CaZnOTe in P6_3mc was studied in r2SCAN meta-GGA, where its unit-cell volume (Z = 2) equals 172.1 Å³.
TiCu5 in Cmmm was studied in BEEF-vdW, where its unit-cell volume (Z = 2) equals 157.3 Å³ and its volume per atom equals 13.11 Å³.
CsHg2GaSe4 in I222 was studied in TM, where its unit-cell volume (16 atoms) equals 500.4 Å³.
Na3BrF2 in P-3m1 was studied in SOGGA11, where its unit-cell volume equals 122.4 Å³ and its number of formula units Z equals 1.
Within r2SCAN+U, Ni9O10 in P-1 is found to have a unit-cell volume of 178.8 Å³ and a number of atoms in the cell of 19.
La2GeTiO6 in R-3 was studied in r2SCAN meta-GGA, where its unit-cell volume (hexagonal axes, Z = 3) equals 402.2 Å³.
Within r2SCAN+rVV10, olivine-type CaYGaO4 is found to have a unit-cell volume (Z = 4) of 390.3 Å³.
Within r2SCAN+rVV10, Rb2Li2ZrTe4 in C222 is found to have a unit-cell volume (18 atoms) of 632.7 Å³.
LaAg2Mg in Fm-3m was studied in PET-MAD-S 1.6 (machine-learned potential), where its unit-cell volume (16 atoms) equals 377.0 Å³.
Fe4VSe5 in P4/n was studied in r2SCAN+rVV10, where its unit-cell volume (Z = 2) equals 413.0 Å³ and its volume per atom equals 20.65 Å³.
Within r2SCAN+D3(BJ), ZnSeSC2O6F6 in R3 is found to have a unit-cell volume (hexagonal axes) of 677.5 Å³ and a number of atoms in the cell of 51.
NbNiCuAl in I-4m2 was studied in BEEF-vdW, where its unit-cell volume (Z = 2) equals 111.5 Å³.
lacunar spinel GaV4Se8 in F-43m was studied in revPBE, where its unit-cell volume equals 1102 Å³ and its number of atoms in the cell equals 52.
Cu3Au-type PdAu3 was studied in HSE06+D3, where its unit-cell volume equals 64.04 Å³ and its number of formula units Z equals 1.
Within DFT (PBE), Ge2SeTe in R-3m is found to have a unit-cell volume (hexagonal axes) of 302.1 Å³ and a number of formula units Z of 3.
TaSb2 in P4/nmm was studied in MS1, where its unit-cell volume (6 atoms) equals 133.9 Å³.